{"compound": "HfTaNbN3", "space_group": "I4mm", "method": "SevenNet-l3i5 (machine-learned potential)", "remark": "doubtful: it relaxed to a cell whose proportions differ from the given one's by over 8%", "cell volume V (12 atoms) [Å³]": 139.2}
{"compound": "SrAl2S4", "space_group": "I422", "method": "r2SCAN+rVV10", "cell volume V (14 atoms) [Å³]": 324.9, "volume per atom [Å³]": 23.21}
{"compound": "triclinic Mg6VMn3Fe5H30", "space_group": "P1", "method": "DFT-r2SCAN", "cell volume V [Å³]": 318.6, "number of atoms in the cell": 45, "volume per atom [Å³]": 7.080}
{"compound": "orthorhombic SiWO5", "space_group": "Amm2", "method": "DFT-r2SCAN", "cell volume V (14 atoms) [Å³]": 160.0, "volume per atom [Å³]": 11.43}
{"compound": "tetragonal CdHgS2", "space_group": "P-4m2", "method": "DFT-r2SCAN", "cell volume V [Å³]": 102.8, "number of formula units Z": 1, "volume per atom [Å³]": 25.71}
{"compound": "Ca4BiTeSBr", "space_group": "I-4m2", "method": "rVV10", "cell volume V (16 atoms) [Å³]": 479.9, "volume per atom [Å³]": 29.99}
{"compound": "CsVO2(OH)2", "space_group": "Fdd2", "method": "DFT-r2SCAN", "cell volume V [Å³]": 1049, "number of formula units Z": 8, "volume per atom [Å³]": 16.39}
{"compound": "tetragonal PdPt2Al", "space_group": "P4/mmm", "method": "DFT-r2SCAN", "cell volume V [Å³]": 58.61, "number of atoms in the cell": 4}
{"compound": "wurtzite SiGe", "method": "DFT (LDA)", "cell volume V [Å³]": 83.64, "number of atoms in the cell": 4}
{"compound": "wurtzite aluminium antimonide", "method": "MACE-MPA-0 (machine-learned potential)", "cell volume V (4 atoms) [Å³]": 119.8}
{"compound": "monoclinic LuZnPO", "space_group": "C2/m", "method": "DFT-PBEsol", "cell volume V [Å³]": 247.5, "number of formula units Z": 4}
{"compound": "monoclinic tin(IV) oxide", "space_group": "C2/m", "method": "rigid-ion Morse (force field)", "cell volume V (18 atoms) [Å³]": 226.7}